formula & space group & theory & mean Bader charge (Sc) [e] & mean Bader charge (Co) [e] & mean Bader charge (Au) [e] \\
\hline
Sc$_5$CoAu$_4$ & P4/mmm & DFT-r2SCAN & 1.61 & -1.46 & -1.65 \\